Calculated properties

Ba4Mo2TcO12 (#166) / r²SCAN+U / energy lowering from the most stable collinear to a spiral spin structure: 5.7 meV per magnetic atom / turn angle per unit length of the magnetic spiral: 208 ° per nm / real-space periodicity of the spiral magnetic order: 17 angstrom / deviation from collinearity of the nearest mutually rotated spins in the spin spiral: 60 deg